Simulation summary

purple plague (gold dialuminide) (AuAl2); PBEsol, quasi-harmonic to first order, at constant pressure, with the electrons' part, if any; heat capacity at constant pressure at 300 K by PBEsol 70.2 J/(mol K)
Ba2Al6S11 in P1; PBEsol, quasi-harmonic to first order, at constant pressure, with the electrons' part, if any; heat capacity at constant pressure at 300 K by PBEsol 412 J/(mol K)
Eu3Rh8B6 in Fmmm; PBEsol, quasi-harmonic to first order, at constant pressure, with the electrons' part, if any; heat capacity at constant pressure at 300 K by PBEsol 369 J/(mol K)
Sm2ThAlC in P4/mmm; PBEsol, quasi-harmonic to first order, at constant pressure, with the electrons' part, if any; heat capacity at constant pressure at 300 K by PBEsol 118.5 J/(mol K)
Mg4Rh7P6 in Im-3m; PBEsol, quasi-harmonic to first order, at constant pressure, with the electrons' part, if any; heat capacity at constant pressure at 300 K by PBEsol 389 J/(mol K)
Hf3ZrHg5 in I4mm; PBEsol, quasi-harmonic to first order, at constant pressure, with the electrons' part, if any; heat capacity at constant pressure at 300 K by PBEsol 230.4 J/(mol K)
Ca4Rh6InP6 in Im-3m; PBEsol, quasi-harmonic to first order, at constant pressure, with the electrons' part, if any; heat capacity at constant pressure at 300 K by PBEsol 394 J/(mol K)
full-Heusler LuNi2Sn; PBEsol, quasi-harmonic to first order, at constant pressure, with the electrons' part, if any; heat capacity at constant pressure at 300 K by PBEsol 101.6 J/(mol K)
Li3Tl7 in P6_3mc; PBEsol, quasi-harmonic to first order, at constant pressure, with the electrons' part, if any; heat capacity at constant pressure at 300 K by PBEsol 256 J/(mol K)
YBe2 in Fd-3m; PBEsol, quasi-harmonic to first order, at constant pressure, with the electrons' part, if any; heat capacity at constant pressure at 300 K by PBEsol 66.9 J/(mol K)
GaAl3 in Pm-3m; PBEsol, quasi-harmonic to first order, at constant pressure; heat capacity at constant pressure at 300 K by PBEsol 99.2 J/(mol K)
LuScO3 in Pnma; PBEsol, quasi-harmonic to first order, at constant pressure, with the electrons' part, if any; heat capacity at constant pressure at 300 K by PBEsol 100.0 J/(mol K)
rock-salt zirconium(IV) carbide (ZrC); PBEsol, quasi-harmonic to first order, at constant pressure; heat capacity at constant pressure at 300 K by PBEsol 38.0 J/(mol K); vs experimental value: heat capacity = 38 J/(mol K)
PdP2 in I-42d; PBEsol, quasi-harmonic to first order, at constant pressure; heat capacity at constant pressure at 300 K by PBEsol 64.2 J/(mol K)
YbPdAl in Pnma; PBEsol, quasi-harmonic to first order, at constant pressure, with the electrons' part, if any; heat capacity at constant pressure at 300 K by PBEsol 75.0 J/(mol K)
ScB2C2 in Pbam; PBEsol, quasi-harmonic to first order, at constant pressure, with the electrons' part, if any; heat capacity at constant pressure at 300 K by PBEsol 67.5 J/(mol K)